With r2SCAN+rVV10 with HSE06 band edges, we obtain for the tetragonal Cu2CdGeSe4 (001)/orthorhombic SrSnO3 (010) heterointerface a valence offset (film less substrate) of 1.42 eV and a conduction offset (film less substrate) of -1.33 eV.
With r2SCAN+rVV10 with HSE06 band edges, we obtain for I41/amd TiO2(112) on P2/c Lu2WO6(100) a valence offset (film less substrate) of 0.273 eV and a conduction offset (film less substrate) of -0.876 eV.
Calculations on the orthorhombic GeS (100)/monoclinic La2SiO5 (010) heterointerface with r2SCAN+rVV10 with HSE06 band edges yield a valence offset (film less substrate) of 2.30 eV and a conduction offset (film less substrate) of -2.25 eV.
Calculations on the cubic RuTe2 (100)/tetragonal MgH2 (100) heterointerface with r2SCAN+rVV10 with HSE06 band edges yield a valence offset (film less substrate) of 2.18 eV and a conduction offset (film less substrate) of -2.00 eV.